Q: What does r2SCAN+rVV10 give for the (001) surface of ordered HgTe0.25Se0.5S0.25 in I-42m, no. 121?
A: The surface energy is 0.25 J/m^2.

Q: What does DFT-LDA give for the (100) surface of FeMnCaGe2 in I-4m2, no. 119 (3.9 Å thin film) (remark: doubtful: it includes the strain energy of another functional's geometry)?
A: The surface energy is 1.64 J/m^2.

Task: estimate the r2SCAN+rVV10 result for the (001) surface of Cd3TeSe2 in I-4m2, no. 119.
Answer: surface energy 0.51 J/m^2

Q: What does r²SCAN give for the (10-14) surface of MgBa2B6O12 in R-3, no. 148?
A: The surface energy is 0.61 J/m^2.